Simulation summary

NbFe4B2 [Cmmm] by r2SCAN meta-GGA -> volume 11 Å3/atom
TlInGaBr₃ [P2₁/m] by r2SCAN+rVV10 -> E_above_hull 78 meV per atom, cohesive energy E_c 2.80 eV/atom, mass density 5.56 g/cm3, ΔH_f (incl. SOC) -0.687 eV/atom
beta-TaNO, (010) in-plane biaxial strain of +1.6% by DFT (PBEsol) -> lowest ω_opt(Γ) (< 0 if imaginary) 125.9 1/cm, mean electronic dielectric constant ε_∞ 8.847, zero-frequency electronic refractive index (directional average) 2.974
ZnAl2SiO6 [C2/c] by r2SCAN meta-GGA -> average frequency weighted by the Zn partial VDOS 180 1/cm, average frequency weighted by the Al partial VDOS 486 1/cm, average frequency weighted by the Si partial VDOS 606 1/cm, average frequency weighted by the O partial VDOS 505 1/cm